{"formula": "SnCoCa", "sg": "P4/nmm", "xc": "PBEsol+SOC", "remark": "other calculations of this phase find no net moment", "net moment [μB/formula unit]": 0.58}
{"formula": "LiCrO2", "sg": "C2/m", "xc": "SCAN", "magnetic moment [μB/formula unit]": 0.00}
{"formula": "TiVO4", "sg": "Imm2", "xc": "WC", "total magnetic moment [μB per formula unit]": 0.99}
{"formula": "WBi2O6", "sg": "Aea2", "xc": "HSE06 hybrid DFT", "magnetic moment per formula unit [μB]": 0.00}
{"formula": "Al7BN8", "sg": "Cm", "xc": "HSE06 hybrid DFT", "magnetic moment [μB/formula unit]": 0.00}
{"formula": "Ni4FeGd", "sg": "Pmma", "xc": "r2SCAN meta-GGA", "net magnetic moment [μB/formula unit]": 2.79}
{"formula": "Fe4HfP2", "sg": "P42/mnm", "xc": "r2SCAN meta-GGA", "magnetic moment [μB per formula unit]": 9.20}
{"formula": "TiFeIrZn", "sg": "F-43m", "xc": "DFT (PBEsol)", "remark": "another spin order may be lower", "total magnetic moment [μB per formula unit]": 0.81}